Task: estimate the r²SCAN result for rhombohedral KYNb6F18 (space group R3).
Answer: nearest neighbours (Nb–F) 2.08 Å, nearest neighbours (Y–F) 2.17 Å and nearest neighbours (K–F) 2.91 Å